Pnma SrRuO3(100) on C2/m Pt3Si(10-1)
functional: r2SCAN+rVV10
work of separation: 2.33 J/m²
shortest distance across: 1.67 Å
contact potential: -1.78 eV

P63/mmc Ti2AlN(0001) on Fm-3m HfO2(111)
functional: r2SCAN+rVV10
remark: this method failed a lab check: work of separation
work of separation: 2.05 J/m²

cubic Nb(110) on rhombohedral GeSb2Te4(0001)
functional: r2SCAN+rVV10
remark: this method failed a lab check: work of separation
work of separation: 2.39 J/m²

cubic Cu(100) on TiO2(100) (P4_2/mnm), lattice match 3
functional: r2SCAN+rVV10
remark: this method failed a lab check: work of separation
work of separation: 0.972 J/m²

orthorhombic GeAsSe(001) on orthorhombic SrCO3(101)
functional: r2SCAN+rVV10
work of separation: 0.24 J/m²
shortest distance across: 3.03 Å
interface dipole: 0.20 eV

cubic MgO(100) on monoclinic Pb2O3(10-1)
functional: r2SCAN+rVV10
work of separation: 0.735 J/m²
shortest distance across: 2.13 Å
interface dipole: -0.297 eV

cubic RhSi(100) on cubic YP(100)
functional: r2SCAN+rVV10
work of separation: 1.70 J/m²
shortest distance across: 2.44 Å
contact potential: 0.60 eV

I41/amd Sn(110) on I4/mmm MoSi2(101), fit 2
functional: r2SCAN+rVV10
work of separation: 1.97 J/m²
shortest distance across: 2.66 Å
contact potential: -0.558 eV

Pb(111) coating on Ti-terminated PbTiO3(100)
functional: r2SCAN+rVV10
remark: this method failed a lab check: a work of adhesion's change between two substrates
work of separation: 0.570 J/m²
work of adhesion (at most twice the metal's surface energy): 0.572 J/m²
contact angle: 76.7 degrees

cubic ZnTe(100) on cubic CdSe(100), lattice match 3
functional: r2SCAN+rVV10
work of separation: 1.69 J/m²
shortest distance across: 2.48 Å
interface dipole: -0.14 eV

tetragonal MoO2(101) on orthorhombic Ta3N5(110)
functional: r2SCAN+rVV10
remark: this method failed a lab check: work of separation
work of separation: 1.84 J/m²

tetragonal Ca4P2O(001) on tetragonal NdSF(001)
functional: r2SCAN+rVV10
work of separation: 0.50 J/m²
shortest distance across: 2.92 Å
interface dipole: -1.16 eV

cubic Au(111) on cubic ZnS(110), lattice match 2
functional: r2SCAN+rVV10
remark: this method failed a lab check: work of separation
work of separation: 0.786 J/m²

hexagonal AuSn(10-10) on TaN(10-10) (P-6m2)
functional: r2SCAN+rVV10
work of separation: 1.01 J/m²
shortest distance across: 2.23 Å
contact potential: -1.06 eV

Fm-3m NaF(100) on Fm-3m CaF2(111)
functional: r2SCAN+rVV10
work of separation: 0.492 J/m²
shortest distance across: 2.23 Å
interface dipole: -1.09 eV

cubic Ag(100) on tetragonal TlInTe2(100)
functional: r2SCAN+rVV10
remark: this method failed a lab check: work of separation
work of separation: 0.702 J/m²

cubic Bi2Ru2O7(100) on cubic Cu(100), lattice match 2
functional: r2SCAN+rVV10
work of separation: 1.37 J/m²
shortest distance across: 1.95 Å
contact potential: -0.743 eV

orthorhombic RuP2(010) on rhombohedral Ba3P2O8(01-15)
functional: r2SCAN+rVV10
work of separation: 0.78 J/m²
shortest distance across: 1.73 Å
interface dipole: 2.41 eV

Pa-3 PtAs2(110) on Pm-3m BaSnO3(110), fit 2
functional: r2SCAN+rVV10
work of separation: 1.46 J/m²
shortest distance across: 2.12 Å
interface dipole: 0.310 eV

cubic Pt(111) on hexagonal MoSe2(0001)
functional: r2SCAN+rVV10
remark: this method failed a lab check: work of separation
work of separation: 1.18 J/m²

cubic HfN(100) on tetragonal Cs2HgO2(001), lattice match 2
functional: r2SCAN+rVV10
remark: this method failed a lab check: work of separation
work of separation: 1.95 J/m²

Zr(0001) coating on Mo2C(111)
functional: r2SCAN+rVV10
remark: this method failed its lab check
work of separation: 4.41 J/m²
work of adhesion (at most twice the metal's surface energy): 3.90 J/m²
contact angle: 0 degrees

TiO2(100) (P4_2/mnm) on tetragonal MgF2(100), lattice match 2
functional: r2SCAN+rVV10
work of separation: 2.04 J/m²
shortest distance across: 2.03 Å
interface dipole: -0.469 eV

P6/mmm TaB2(0001) on P-3m1 TiSe2(0001)
functional: r2SCAN+rVV10
work of separation: 2.14 J/m²
shortest distance across: 2.50 Å
contact potential: -0.596 eV

tetragonal HfSiO4(101) on tetragonal Ag2ZnSnS4(103)
functional: r2SCAN+rVV10
work of separation: 1.22 J/m²
shortest distance across: 2.02 Å
interface dipole: -0.869 eV

orthorhombic ZrGe2(001) on cubic LiBr(100), lattice match 2
functional: r2SCAN+rVV10
remark: this method failed a lab check: work of separation
work of separation: 0.568 J/m²

cubic ScNi2(111) on cubic Au(111)
functional: r2SCAN+rVV10
work of separation: 3.55 J/m²
shortest distance across: 2.67 Å
contact potential: -1.51 eV

hexagonal GaN(10-10) on cubic CdO(100)
functional: r2SCAN+rVV10
work of separation: 1.46 J/m²
shortest distance across: 1.95 Å
interface dipole: 1.86 eV

Fm-3m Pt(111) on Pmmn Ag3Sn(100)
functional: r2SCAN+rVV10
work of separation: 2.99 J/m²
shortest distance across: 2.62 Å
contact potential: 1.32 eV

cubic GaP(110) on rhombohedral RbHoO2(10-14)
functional: r2SCAN+rVV10
work of separation: 0.668 J/m²
shortest distance across: 1.93 Å
interface dipole: 3.18 eV

orthorhombic ZrPtGe(001) on orthorhombic Cu3PSe4(010)
functional: r2SCAN+rVV10
remark: this method failed a lab check: work of separation
work of separation: 1.68 J/m²

cubic TiCoSb(100) on cubic Si(100)
functional: r2SCAN+rVV10
work of separation: 2.42 J/m²
shortest distance across: 2.22 Å
interface dipole: -0.90 eV